DFT results

According to r²SCAN, iridium dinitride (IrN<sub>2</sub>) [No. 14] has a highest lattice vibrational frequency of 904 cm^-1, a DOS-weighted average phonon frequency ω<sub>av</sub> of 529 cm^-1, a Debye temperature from the first moment of the phonon density of states of 1015 K, a largest phonon DOS gap of 191 cm^-1, a zero-point energy (ZPE) of 98.4 meV/atom and a specific heat capacity at constant volume c<sub>V</sub> (T = 298 K) of 0.203 J g⁻¹ K⁻¹. At the HSE level, AlInAsBi [Pmm2] shows a softest optical mode frequency at q = 0 (negative if unstable) of 50.64 cm^-1. At the HSE06+D3 level, CuB2O4 [I-42d, No. 122] shows a theoretical minimum direct energy gap of 3.81 eV. As measured, it has an optical gap of 3.8 eV (onset of charge-transfer absorption; weaker crystal-field absorption at 1.35-2.5 eV). According to r2SCAN+rVV10, Ir(111) on TiO2(101) (anatase structure) (remark: this method failed a lab check: a work of adhesion's change between two substrates) has a separation work of 0.95 J m⁻², a work of adhesion (capped at twice the metal surface energy) of 0.95 J m⁻² and a contact angle of 132 °. At the r2SCAN+rVV10 level, In(101)/Sr-ended SrVO<sub>3</sub>(001) shows a separation work of 0.64 J m⁻², a work of adhesion (capped at twice the metal surface energy) of 0.64 J m⁻², a contact angle of 76 ° and an equilibrium interface separation d<sub>eq</sub> of 2.95 Å. According to r2SCAN+U, YMnAlO5 [Pbam] has a main component V<sub>zz</sub> of the EFG tensor at Y of 4.27 ×10²¹ V/m², a η<sub>Q</sub>(Y) of 0.88, a main component V<sub>zz</sub> of the EFG tensor at Mn of -2.05 ×10²¹ V/m², a η<sub>Q</sub>(Mn) of 0.27, a Mn NQCC (absolute value) of 16.3 MHz and a highest Mn NQR frequency of 4.83 MHz. According to SevenNet-0 (machine-learned potential), Au3POSe3 [Cm] has a cell volume per atom of 26.0 A^3/atom. At the r²SCAN level, Sc<sub>2</sub>HfRh [No. 63] shows a worst-axis resistivity scaling figure of merit ρ<sub>0</sub> × λ of 43.6 ×10⁻¹⁶ Ω m². At the r2SCAN+rVV10 with HSE06 band edges level, LuRh<sub>2</sub>(110) (Fd-3m) on a FeAs<sub>2</sub>(010) (Pnnm) substrate (remark: this method failed a lab check: a barrier's change between two metals on one substrate) shows an n-SBH of 0.40 eV and a p-SBH of 0.92 eV. According to r2SCAN + spin-orbit coupling, CaZnP<sub>2</sub>O<sub>7</sub> [No. 14] has a spin splitting of the valence band of 0.00 meV, an α (VB spin splitting) of 0.00 eV Å, a CB spin splitting of 0.00 meV and a spin-splitting parameter α of the conduction band of 0.00 eV Å. According to r²SCAN, lithium hexahydroxyplatinate (Li<sub>2</sub>Pt(OH)<sub>6</sub>) [No. 14] has a main component V<sub>zz</sub> of the EFG tensor at Li of 0.137 ×10²¹ V/m², a η<sub>Q</sub>(Li) of 0.49, a Li NQCC (absolute value) of 0.133 MHz and a highest Li NQR frequency of 0.069 MHz. At the r2SCAN+rVV10 level, CaSb6S8I4 [P-1] shows a ΔE<sub>hull</sub> of 0.0 meV/atom, a cohesive energy (E<sub>coh</sub>) of 3.19 eV/atom, a ρ<sub>calc</sub> of 4.55 g cm⁻³ and a SOC-corrected formation energy of -0.574 eV/atom. At the SCAN level, a neutral Fe vacancy (12-fold site) in ZrFe6P4 [P-6m2] (33-atom cell) shows a DOS within ~0.4 eV of E<sub>F</sub> of 0.615 states/eV per atom. According to r2SCAN+rVV10 with HSE06 band edges, Sn incorporated on the In sublattice (SnIn) in ordered In<sub>0.875</sub>Al<sub>0.125</sub>As [No. 216] (4a site at (0, 0, 0)) (remark: further charges may be stable) has a transition level ε(1+/0) measured from the VBM of 0.69 eV and a donor ionization energy (1+/0) of 0.00 eV. At the r²SCAN level, ErZnGa [No. 194] shows a Ga NQCC (absolute value) of 18.5 MHz and a highest Ga NQR frequency of 9.23 MHz. At the r²SCAN level, BaYb<sub>2</sub>O<sub>4</sub> [No. 62] shows a hole effective mass along the b axis of 1.4 m0, a hole mass parallel to the c-axis of 3.6 m0 and a m<sub>h</sub>* (∥ a) of 6.4 m0.